First-principles data

Q: What does r2SCAN+rVV10 give for UCuKTe3 (Cmcm)?
A: The volume is 31 Å^3/atom.

Task: estimate the DFT-r2SCAN result for the As 3d core level of KAs4O6Br (P6/mmm) (reference: arsenic, in space group 166).
Answer: EB measured from E_VBM 42.71 eV, core-level ΔEb 1.01 eV, initial-state term of the binding energy shift ΔEB -0.73 eV and core-hole screening contribution to the binding energy shift 1.74 eV

Task: estimate the DFT-r2SCAN result for Ga3V4Ti2N3 (C2/c).
Answer: resistivity × MFP, worst axis 112 ×10⁻¹⁶ Ω m²

Task: estimate the DFT-HSE06 result for TlInCr2O8·2H2O (C2/m).
Answer: calculated band gap 3.3 eV

Task: estimate the DFT-r2SCAN result for Sn5AuAs4 (I4/mmm).
Answer: resistivity × MFP, worst axis 20.5 ×10⁻¹⁶ Ω m²

Task: estimate the r2SCAN+rVV10 result for Al0.5Si0.5O1.524N0.151 glass (remark: a learned potential made the glass).
Answer: gravimetric density 2.770 g/cm³, Young's modulus E 116.197 GPa, average number of nearest neighbors per cation 4.232, average nearest-neighbor bond length 1.734 Å and formation energy E_f -2.850 eV atom⁻¹

Q: What does r2SCAN+rVV10 give for Ta4BTe8 (Pbam)?
A: The Ta 5d partial density of states at the Fermi level per eV per Ta atom is 0.45, the B 2p partial density of states at the Fermi level per eV per B atom is 0.017, the Te 5s partial density of states at the Fermi level per eV per Te atom is 0.008 and the Te 5p partial density of states at the Fermi level per eV per Te atom is 0.15.

Task: estimate the r2SCAN with HSE06 band edges result for an Ag monovacancy in NiAgSbS3 (P212121) (in the growth limit that most favours this defect) (remark: further charges may be stable).
Answer: formation energy for EF in the middle of the band gap 0.46 eV

Task: estimate the r2SCAN+rVV10 result for fcc krypton (Fm-3m).
Answer: bulk modulus 4 GPa
Experimentally, Kr (Fm-3m) has a bulk modulus of 3.61 GPa (fcc, low temperature).

Q: What does r2SCAN+rVV10 give for C6H12CaO14P2 (P-1)?
A: The elastic constant C44 is 12.0 GPa, the elastic constant C55 is 26.8 GPa, the elastic constant C66 is 14.2 GPa, the elastic constant C14 is -1.9 GPa, the elastic constant C15 is -10.1 GPa and the elastic constant C16 is -0.2 GPa.

Q: What does r2SCAN+rVV10 give for Pb2LiRbBr6 (R3)?
A: The energy separation ΔE to the next valence band is 0.81 eV.

Task: estimate the r2SCAN+rVV10 and r2SCAN result for InLuBa2Se5 (Cmc21).
Answer: wavenumber ν̃ of the most intense IR line 143 cm^-1, absolute infrared intensity of the most intense band 246 km/mol, total infrared intensity 1753 km/mol and highest infrared-active longitudinal optical mode frequency 252 cm^-1

Q: What does DFT-r2SCAN give for SnIn2Mg6 (P42/mnm)?
A: The small-sphere absorption in water over the 400–700 nm range is 5.9 μm²/μm³ and the small-sphere absorption in water over the 700–1350 nm range is 1.7 μm²/μm³.

Q: What does DFT-r2SCAN give for SnSmLi (P63mc) (remark: 4f moments left out)?
A: The net magnetization is 0.0 μ_B/atom.

Q: What does DFT-r2SCAN give for Zn3GaRhO6 (R3m)?
A: The wavenumber ν̃ of the most intense IR line is 366 cm^-1, the absolute infrared intensity of the most intense band is 1063 km/mol, the total infrared intensity is 5767 km/mol and the highest infrared-active longitudinal optical mode frequency is 673 cm^-1.

Task: estimate the DFT-r2SCAN result for SnNb14Ti (P4/mmm).
Answer: interband contribution to ε2 at 0.5 eV 110, interband contribution to ε2 at 0.75 eV 68, interband contribution to ε2 at 1 eV 57, interband contribution to ε2 at 1.25 eV 38, interband contribution to ε2 at 1.5 eV 28 and interband contribution to ε2 at 2 eV 19

Q: What does DFT-r2SCAN give for NaTl-type InLi?
A: The shear modulus μ is 17 GPa and the elastic modulus is 45 GPa.

Task: estimate the DFT-HSE06 result for a H monovacancy in ZnRb2H4 (Pnma) (Wyckoff 4c, x = 0.46, y = 0.25, z = 0.59).
Answer: (1+/0) CTL above the VBM 3.10 eV, (1+/0) CTL below the CBM 2.09 eV, (0/1-) CTL above the VBM 4.15 eV and (0/1-) CTL below the CBM 1.04 eV

Q: What does SOGGA11 give for a neutral Cu monovacancy in Sn2CuNi8Sb (Cm) (pure-element reservoirs, 48-atom supercell) (remark: doubtful: it includes the strain energy of another functional's geometry)?
A: The E_form is -0.3 eV.

Task: estimate the DFT-r2SCAN result for MoZn2MgN4 (I-42m).
Answer: average Bader charge of Mg 1.71 e, average Bader charge of Zn 1.13 e, average Bader charge of Mo 2.25 e and average Bader charge of N -1.55 e

Task: estimate the DFT-r2SCAN result for InY2Ge2 (Cmmm).
Answer: main component Vzz of the EFG tensor at Ge -11.7 ×10²¹ V/m², Ge quadrupolar asymmetry parameter ηQ 0.70, magnitude of CQ(Ge) 55.4 MHz and highest Ge NQR frequency 8.86 MHz

Q: What does r2SCAN+rVV10 give for Pb replacing In in a sheet of GaInTe2 (1 in every 9 substituted) (remark: doubtful: it includes the strain energy of another functional's geometry)?
A: The substitutional energy is 1.3 eV.

Q: What does DFT-r2SCAN give for AgMgCa2 (Amm2)?
A: The Ag 4d orbital occupancy per atom is 9.9 and the occupied Ag 4d band center relative to the Fermi level is -5.02 eV.

Task: estimate the r2SCAN shifted to the HSE06 gap result for SnYF7 (P21/c).
Answer: long-wavelength refractive index 1.46, high-frequency dielectric constant 2.12, refractive index at 589 nm 1.46, static electronic birefringence 0.010, birefringence Δn at 589 nm 0.010 and Abbe coefficient 90

Q: What does r2SCAN with HSE06 band edges give for F replacing O in SnSrSi3O9 (P-6c2) (12l site at (0.09, 0.4, 0.11))?
A: The (1+/1-) CTL above the VBM is 4.50 eV and the (1+/1-) CTL below the CBM is 1.23 eV.

Q: What does DFT-r2SCAN give for Cu2BaAs2 (P4/mmm)?
A: The mean imaginary part of the interband dielectric function from 800 to 2500 nm is 14.

Q: What does DFT-r2SCAN give for SnCdTe2 (R-3m)?
A: The formation energy per atom is -0.3 eV atom⁻¹.

Q: What does r2SCAN+rVV10 with HSE06 band edges give for Se on Cd's site in CdSe (P63mc) (site 2a at 0 0 0, in the growth that favours it most) (remark: further charges may be stable)?
A: The defect formation energy of the +2 charge state for EF at the valence band edge is 0.85 eV, the defect formation energy of the +1 charge state for EF at the valence band edge is 1.01 eV, the defect formation energy of the 0 charge state for EF at the valence band edge is 1.50 eV, the defect formation energy of the -1 charge state for EF at the valence band edge is 3.07 eV and the defect formation energy of the -2 charge state for EF at the valence band edge is 4.57 eV.

Task: estimate the BLYP result for Cs3FI2 (P-3m1).
Answer: calculated band gap 3.6 eV

Q: What does DFT-r2SCAN give for Zn2Ir2B (Cmcm)?
A: The elastic constant C11 is 476 GPa, the elastic constant C12 is 120 GPa, the elastic constant C13 is 127 GPa, the elastic constant C22 is 342 GPa, the elastic constant C23 is 174 GPa and the elastic constant C33 is 306 GPa.

Task: estimate the MS-PBEl result for a neutral W monovacancy (site 1 of 3) in Mo2W4C3 (Cm) (27 atoms per supercell).
Answer: electronic density of states near the Fermi level (within about 0.4 eV) 0.491 states/eV per atom

Task: estimate the DFT-HSE06 result for a vacancy of Hf next to interstitial Li in monoclinic HfO2 (P21/c) (remark: the host may rearrange around v_Hf–Li_i(+1); the host may rearrange around v_Hf(0)).
Answer: E_bind ((V_Hf-Li_i)^{1+} from V_Hf^{0} + Li_i^{1+}, positive means attraction) 2.09 eV